First-principles data

| compound | space group | method | remark | result | measured |
|---|---|---|---|---|---|
| Ag2Ba3Te4 | #12 | r2SCAN+rVV10 | - | energy above hull 32 meV/atom; cohesive energy 3.98 eV/atom; density 6.09 g/cm³; formation energy with spin-orbit coupling -1.410 eV/atom | - |
| CoLa2NaO6 | #14 | r2SCAN+U | - | energy above hull 85 meV/atom; density 6.09 g/cm³ | - |
| CoSbTh | #216 | r²SCAN | - | energy above hull 46 meV/atom; cohesive energy 5.09 eV/atom; density 9.98 g/cm³; formation energy with spin-orbit coupling -0.688 eV/atom | - |
| CoV(PO4)2 | P21/m | r2SCAN+U | - | energy above hull 48 meV/atom; density 3.62 g/cm³ | - |
| CeK4Pu3S8 | #166 | r2SCAN+rVV10 | - | energy above hull 0.0 meV/atom; cohesive energy 4.75 eV/atom; density 4.93 g/cm³ | - |
| KGaH3BP2O10 | C2/c | r²SCAN | - | energy above hull 0.0 meV/atom; cohesive energy 5.00 eV/atom; density 3.10 g/cm³ | - |
| BaCrCuTe3 | #11 | r2SCAN+rVV10 | - | energy above hull 42 meV/atom; cohesive energy 3.83 eV/atom; density 6.25 g/cm³; formation energy with spin-orbit coupling -0.883 eV/atom | - |
| CsHgPdF5 | Imma | r²SCAN | - | energy above hull 19 meV/atom; cohesive energy 3.13 eV/atom; density 6.02 g/cm³; formation energy with spin-orbit coupling -1.918 eV/atom | - |
| BaHfS3 | Pnma | r²SCAN | - | energy above hull 0.0 meV/atom; cohesive energy 5.59 eV/atom; density 5.55 g/cm³; formation energy with spin-orbit coupling -2.138 eV/atom | - |
| AlH6LiMn | #14 | r²SCAN | - | energy above hull 31 meV/atom; cohesive energy 2.64 eV/atom; density 2.20 g/cm³ | - |
| calcium selenogallate | #66 | r2SCAN+rVV10 | - | energy above hull 10 meV/atom; cohesive energy 3.89 eV/atom; density 4.72 g/cm³ | CaGa2Se4 (BaIn2Se4 type, Fddd): density = 4.68 g/cm³ (directly measured density) |
| Ag4CdGe2S7 | #9 | r²SCAN | - | energy above hull 4 meV/atom; cohesive energy 3.31 eV/atom; density 4.78 g/cm³ | - |
| Cs2KErF6 | I4/m | r²SCAN | 4f levels left out | energy above hull 0.0 meV/atom; density 4.71 g/cm³ | - |
| Mn5VCl12 | C2/m | r2SCAN+U+rVV10 | - | energy above hull 0.0 meV/atom; density 3.06 g/cm³ | - |
| ZnVP2O7 | P-1 | r2SCAN+U | - | energy above hull 20 meV/atom; density 3.91 g/cm³ | - |
| Br6LaNa2Rb | #146 | r2SCAN+rVV10 | - | energy above hull 62 meV/atom; cohesive energy 3.62 eV/atom; density 3.64 g/cm³ | - |
| hafnia | #18 | r²SCAN | - | energy above hull 81 meV/atom; cohesive energy 7.74 eV/atom; density 10.72 g/cm³; formation energy with spin-orbit coupling -3.716 eV/atom | HfO2 (phase not stated): cohesive energy = 7.815 eV per atom (heats of formation), density = 10.1 g/cm³, formation enthalpy = -271.5 kcal/mol (298 K) |
| Sr2YCu2FeO7 | Ima2 | r2SCAN+U | - | energy above hull 7 meV/atom; density 5.49 g/cm³ | - |
| FeAl2F9 | P-3m1 | r2SCAN+U | - | energy above hull 25 meV/atom; density 3.10 g/cm³ | - |
| Zn2SiO4-III | Pnma | r²SCAN | - | energy above hull 14 meV/atom; cohesive energy 4.96 eV/atom; density 4.27 g/cm³ | Zn2SiO4 (willemite, R-3): density = 4 g/cm³ (specific gravity of mineral) |
| C10H18Cl3EuN2O5 | P-1 | r2SCAN+rVV10 | - | energy above hull 137 meV/atom; cohesive energy 4.49 eV/atom; density 2.03 g/cm³ | - |
| BrClCu2IK | #11 | r2SCAN+rVV10 | - | energy above hull 8 meV/atom; cohesive energy 3.18 eV/atom; density 4.40 g/cm³; formation energy with spin-orbit coupling -0.932 eV/atom | - |
| AlBa2F7 | #15 | r²SCAN | - | energy above hull 78 meV/atom; cohesive energy 5.42 eV/atom; density 4.52 g/cm³ | - |
| C12H24Ba2Cl2N4NiO18 | P-1 | r2SCAN+U+rVV10 | - | energy above hull 126 meV/atom; density 2.29 g/cm³ | - |